Calculated properties

LiAuO (I4/mmm) by GGA-PBE => volume of the unit cell 332.1 Å³, number of formula units Z 8
Cu3FeCmTi3O12 (R-3) by r²SCAN+U => volume of the unit cell (hexagonal axes) 616.8 Å³, number of atoms in the cell 60
NbRh2 (Cmcm) by SevenNet-0 (machine-learned potential) => volume of the unit cell 185.1 Å³, number of atoms in the cell 12, volume per atom 15.42 Å³
tetragonal Ag1 Ni2 S4 V1 (P-42m) by HSE => volume of the unit cell 176.7 Å³, number of atoms in the cell 8
W3Pd3SiGe2 (P-6) by PET-OMat-S (machine-learned potential) => volume of the unit cell (Z = 1) 136.8 Å³, volume per atom 15.20 Å³
rhombohedral Bi4 Ir4 Se3 Te1 (R3) by mBEEF => volume of the unit cell (hexagonal axes) 762.6 Å³, number of formula units Z 3
tetragonal Cu1 Hg1 Li1 Pb1 Te4 (I-4) by r²SCAN+SOC => volume of the unit cell (16 atoms) 518.6 Å³
tetragonal scandium orthoniobate (I-4m2) by r²SCAN => volume of the unit cell 158.5 Å³, number of formula units Z 2